Ba2Pt3AuGa4 [P-4m2] | DFT (r2SCAN) | 5d-projected local density of states at the Fermi level per eV per barium atom: 0.55 | 5d-projected local density of states at the Fermi level per eV per platinum atom: 0.29 | 5d-projected local density of states at the Fermi level per eV per gold atom: 0.11 | 4s-projected local density of states at the Fermi level per eV per gallium atom: 0.071 | 4p-projected local density of states at the Fermi level per eV per gallium atom: 0.62
α-HgNa, (001) facet, film thickness 7.7 Å | r²SCAN+D4 | calculated band gap: 0.00 eV
RhNiTiHf [F-43m] | DFT (r2SCAN) | λ_dip (reflectance): 590 nm | reflectance at the dip: 33 %
Mo4WNb3 [P4/mmm], neutral point defect V(Mo) (14-fold site), 32-atom supercell, referenced to the pure elements | DFT-PBEsol | defect formation energy: 3.77 eV
Mo2Br8Cl [C2/m] | r²SCAN+U+rVV10 | avg. Bader charge (Mo): 1.74 e | avg. Bader charge (Br): -0.36 e | avg. Bader charge (Cl): -0.63 e
RuFeCaB2 [I-4m2] | DFT (r2SCAN) | interband ε2 at 0.5 eV: 13 | interband ε2 at 0.75 eV: 26 | interband ε2 at 1 eV: 36 | interband ε2 at 1.25 eV: 19 | interband ε2 at 1.5 eV: 17 | interband ε2 at 2 eV: 10
ScRbO2 [R-3m] | DFT (r2SCAN) | ΔE_hull: 0.0 meV/atom | cohesive energy (E_coh): 5.55 eV/atom | ρ_calc: 4.60 g/cm3
Al4CdSbAsP2Se [Pm] | DFT-PBEsol | volume per atom: 23.9 Å³ per atom